First-principles data

With r2SCAN meta-GGA, we obtain for Ba3YAl2O8 in P2/c a m_e* (10° from [101]) of 1.2 m_e, a m_e* along b of 7.5 m_e and an effective mass m_n* for electrons 24° away from the a axis of 9.7 m_e.